First-principles data

Formula & Space group & System & Functional & Result & experiment \\
\hline
CuAgBaS$_2$ & P3m1 & - & r2SCAN & density 5.53 g/cm³; cohesive energy 3.93 eV/atom & - \\
MnMoO$_4$·H$_2$O & P$\bar{1}$ & - & r2SCAN+U+rVV10 & density 3.85 g/cm³; energy above competing phases 26 meV/atom & - \\
PbO & P63/mmc & - & r2SCAN & density 10.36 g/cm³; energy above competing phases 333 meV/atom; states at Fermi level 0.02 per eV per atom & PbO (phase not stated): density 9.21 g/cm³ \\
PdNiRb$_2$F$_6$ & P4/mmm & - & r2SCAN+U & density 5.08 g/cm³ & - \\
TiCs$_2$H$_6$ & R32 & - & r2SCAN & density 2.57 g/cm³; energy above competing phases 132 meV/atom; cohesive energy 2.39 eV/atom & - \\
Cu$_2$LaBaO$_5$ & P4/mmm & - & r2SCAN & density 6.61 g/cm³; energy above competing phases 59 meV/atom; cohesive energy 5.15 eV/atom; states at Fermi level 0.33 per eV per atom & - \\
EuCs$_2$SiTe$_4$ & I$\bar{4}$2m & - & PBE & density 4.64 g/cm³; energy above competing phases 85 meV/atom; cohesive energy 3.07 eV/atom & - \\
Sn5Sb2Te8 & P-3m1 & - & r2SCAN+rVV10 & density 6.42 g/cm³; energy above competing phases 2 meV/atom; cohesive energy 3.09 eV/atom & - \\
Pd3In & Pm-3m & - & r2SCAN & density 11.27 g/cm³; energy above competing phases 30 meV/atom; cohesive energy 4.15 eV/atom; states at Fermi level 0.75 per eV per atom & - \\
TaZrYO$_6$ & C2/c & - & r2SCAN & density 6.66 g/cm³; energy above competing phases 99 meV/atom; cohesive energy 7.39 eV/atom & - \\
K2H2S3O11 & C2 & - & r2SCAN+rVV10 & density 2.09 g/cm³; energy above competing phases 41 meV/atom; cohesive energy 4.19 eV/atom & - \\
lithium selenoindate & R$\bar{3}$m & - & PBEsol & density 5.502 g/cm³; mean distance to the nearest neighbour 2.758 Å; lattice constant a 3.896 Å; lattice constant c 19.26 Å; mean distance from the Li site to its 6 nearest neighbours 2.775 Å & LiInSe2 (orthorhombic, Pna21): density 4.47 g/cm³ \\
scandium oxide bromide & Pmmn & - & r2SCAN+rVV10 & density 3.87 g/cm³; cohesive energy 5.93 eV/atom & - \\
ZnNiMgSi & P6$_3$mc & - & r2SCAN & density 5.19 g/cm³; energy above competing phases 50 meV/atom; cohesive energy 3.42 eV/atom; states at Fermi level 0.38 per eV per atom & - \\
MgZnSe2 & Pna21 & - & r2SCAN+rVV10 & density 4.24 g/cm³; energy above competing phases 24 meV/atom; cohesive energy 3.35 eV/atom & - \\
Li2PdPt & P-3m1 & - & r2SCAN & density 9.61 g/cm³; energy above competing phases 1 meV/atom; cohesive energy 3.76 eV/atom; states at Fermi level 0.28 per eV per atom & - \\
spinel CoFe2O4 & Fd-3m & - & r2SCAN+U & density 5.16 g/cm³ & density 5.29 g/cm³ (spinel, X-ray density) \\
AuNa$_2$As & Cmcm & - & r2SCAN & density 5.84 g/cm³ & - \\
tripotassium tetrathiovanadate & Cmc2$_1$ & - & PBE & density 2.11 g/cm³; energy above competing phases 31 meV/atom; cohesive energy 3.70 eV/atom & - \\
vanadium(IV) oxide(M1) & - & - & r2SCAN+U & density 4.64 g/cm³; energy above competing phases -17 meV/atom & density 4.65 g/cm³ (specific gravity) \\
Bi$_2$IBr & C2/m & - & rev-vdW-DF2 & density 6.77 g/cm³; energy above competing phases 22 meV/atom & - \\
PaY$_2$BH$_4$ & R3m & - & r2SCAN & density 6.41 g/cm³; cohesive energy 4.33 eV/atom; states at Fermi level 0.336 per eV per atom & - \\
potassium metatantalate & Pm$\bar{3}$m & (001) plane strained biaxially by +2% & r2SCAN & density 6.752 g/cm³; mean distance to the nearest neighbour 2.178 Å; shortest distance from O to its first shell of neighbours 1.984 Å; longest distance from O to its first shell of neighbours 2.038 Å; strain normal to the (001) plane -0.689 % & unstrained KTaO3 (cubic, Pm-3m): density 7.015 g/cm³ (single crystal) \\
Fe$_3$CaO$_5$ & Cmcm & - & PBE & density 4.95 g/cm³; energy above competing phases 57 meV/atom; cohesive energy 5.18 eV/atom; states at Fermi level 0.27 per eV per atom & - \\
GaNi$_6$Si$_2$ & P$\bar{6}$2m & - & r2SCAN & density 8.06 g/cm³; energy above competing phases 47 meV/atom; cohesive energy 4.88 eV/atom; states at Fermi level 0.51 per eV per atom & - \\
VNaTeO$_6$ & P3 & - & r2SCAN+rVV10 & density 4.45 g/cm³; energy above competing phases 40 meV/atom; cohesive energy 4.67 eV/atom & - \\
Al$_3$P$_2$Sb & I$\bar{4}$m2 & - & PBEsol & density 3.168 g/cm³; mean distance to the nearest neighbour 2.437 Å; lattice constant a 4.034 Å; lattice constant c 17.05 Å; mean distance from the Al site to its 4 nearest neighbours 2.471 Å & - \\
TlAuSe & Cmme & - & r2SCAN+rVV10 & density 9.61 g/cm³; cohesive energy 3.20 eV/atom & - \\
CsBrF$_2$ & I4/mcm & - & r2SCAN+rVV10 & density 4.37 g/cm³; cohesive energy 2.91 eV/atom & - \\
Y$_2$CI$_2$ & P$\bar{3}$m1 & - & PBE & density 4.83 g/cm³; energy above competing phases 97 meV/atom; cohesive energy 4.68 eV/atom & - \\
CsNa2H3 & I4/mmm & - & r2SCAN & density 2.58 g/cm³; cohesive energy 1.91 eV/atom & - \\
NbBiBa$_2$O$_6$ & R3 & - & PBE & density 6.90 g/cm³; cohesive energy 5.67 eV/atom & - \\